Simulation summary

[r2SCAN meta-GGA] Ge5 Ru3 Tb2 [Ibam, no. 72]: n(Tb 5d) per atom summed over filled states = 2.2, Tb 5d-band center vs. E_F (occupied states) = -2.91 eV, n(Ru 4d) per atom summed over filled states = 7.5, Ru 4d-band center vs. E_F (occupied states) = -2.58 eV, n(Ge 4s) per atom summed over filled states = 1.3, Ge 4s-band center vs. E_F (occupied states) = -9.23 eV
[r2SCAN meta-GGA] hexagonal plutonium trihydride [P6_3/mmc, no. 194]: elastic shear modulus = 55.6 GPa, elastic modulus (E) = 134 GPa, Poisson coefficient = 0.21, mass per unit volume = 10 g/cc, bulk modulus under hydrostatic loading = 75.2 GPa, A_U = 0.87 [experiment: density = 9.61 g/cm³ (PuH3 type, hexagonal, X-ray)]
[r2SCAN meta-GGA] B1 Co6 Si2 [P-62m, no. 189]: incompressibility = 229 GPa
[r²SCAN+SOC] C6H12CaO12Zn [C2/c, no. 15]: valence-band spin-splitting energy = 0.00 meV, valence-band linear Rashba/Dresselhaus spin-splitting coefficient = 0.00 eV Å, conduction-band spin splitting = 0.00 meV, spin-splitting coefficient α for conduction electrons = 0.00 eV Å
[DFT (PBEsol)] V4 W1 [R-3m, no. 166], 4.5 GPa: DOS near E_F (about ±0.2 eV) = 1.356 states/eV per atom
[AK13] In2S2Se [I41md]: theoretical E_gap = 3.07 eV
[SCAN+rVV10] Al1 Pd2 V1 [Fm-3m, no. 225] (remark: not the ground state): magnetic moment per atom = 0.57 μB/atom
[r2SCAN meta-GGA] Bi2 O6 Sc1 Y1 [R3, no. 146]: NLO coefficient d_powder = 8.48 pm/V, largest second-harmonic generation d coefficient for all-parallel polarisations = 10.9 pm/V, Miller's delta = 0.117 pm/V
[r²SCAN+U] Sr2CoMoO6 [Fm-3m]: mean atomic spin moment of cobalt including its induced spin density = 3 μB
[r²SCAN+rVV10] P2 Sb1 [C2/m, no. 12]: Im ε_inter at ħω = 0.5 eV = 3.0, Im ε_inter at ħω = 0.75 eV = 8.2, Im ε_inter at ħω = 1 eV = 9.3, Im ε_inter at ħω = 1.25 eV = 6.7, Im ε_inter at ħω = 1.5 eV = 5.4, Im ε_inter at ħω = 2 eV = 10
[r2SCAN meta-GGA] Ba1 In2 Ir1 Zn1 [P4/mmm, no. 123]: Im ε_inter at ħω = 0.5 eV = 2.5, Im ε_inter at ħω = 0.75 eV = 3.8, Im ε_inter at ħω = 1 eV = 6.3, Im ε_inter at ħω = 1.25 eV = 9.9, Im ε_inter at ħω = 1.5 eV = 13, Im ε_inter at ħω = 2 eV = 17
[r2SCAN meta-GGA] Cu2 Zr1 [I4/mmm, no. 139]: electric field gradient (EFG) V_zz at zirconium nuclei = 4.81 ×10²¹ V/m², η_Q(Zr) = 0.00, magnitude of the Zr quadrupole coupling constant = 20.5 MHz, highest-frequency Zr NQR line = 6.14 MHz, electric field gradient (EFG) V_zz at copper nuclei = 3.41 ×10²¹ V/m², η_Q(Cu) = 0.00
[PBE0] barium lutetium tantalate [Fm-3m, no. 225]: magnetic moment per atom = 0.00 μB/atom
[r2SCAN meta-GGA] O6 Re2 Sb1 [C2/c, no. 15]: lightness in the CIE L*a*b* color space = 54, a* value = 7, CIELAB b* (+ yellow, − blue) = -3, CIE 1976 a,b chroma = 8
[r2SCAN meta-GGA] LaCu2Ga3 [P6/mmm]: formation energy = -0.47 eV atom⁻¹
[PBE0] baddeleyite-type hafnium oxide, Zr-Y pair (ZrHf–YHf): transition level ε(+1/0) measured from the VBM = 0.60 eV, transition level ε(0/-1) measured from the VBM = 0.84 eV
[r²SCAN+rVV10] La4N2Te2S [C2/m], at 300 K: phonon frequency at which cumulative κ_lat reaches 50% of the total = 55 cm⁻¹, phonon frequency at which cumulative κ_lat reaches 90% of the total = 142 cm⁻¹
[DFT-LDA] Ga1 Ge1 Sc2 Ti2 [P4mm, no. 99], 1/1 SL (remark: doubtful: it includes the strain energy of another functional's geometry): formation energy = -0.61 eV atom⁻¹
[r2SCAN meta-GGA] In1 La1 Pd1 Rh1 [P-3m1, no. 164]: incompressibility = 81 GPa
[r²SCAN+rVV10] palladium ditelluride [Cmce, no. 64]: optical dielectric constant (real part, 633 nm) = -10, imaginary part of the dielectric function at 633 nm = 25
[r2SCAN meta-GGA] Hf1 S8 V4 [P6_3/mmc, no. 194]: d_NN(V–S) = 2.33 Å, d_NN(Hf–S) = 2.52 Å
[r²SCAN+rVV10] Bi1 In2 Mg1 [P4/mmm, no. 123]: formation energy = -0.04 eV atom⁻¹
[r2SCAN meta-GGA] PbTiO3 [P21/m]: ω_LO,max = 868 cm⁻¹
[r2SCAN meta-GGA] sodium indate [R-3m, no. 166]: root-mean-square displacement of sodium along the c axis at 298 K = 0.091 Å, Na RMS displacement ⊥ c at 298 K = 0.103 Å, root-mean-square displacement of indium along the c axis at 298 K = 0.075 Å, In RMS displacement ⊥ c at 298 K = 0.059 Å, root-mean-square displacement of oxygen along the c axis at 298 K = 0.079 Å, O RMS displacement ⊥ c at 298 K = 0.074 Å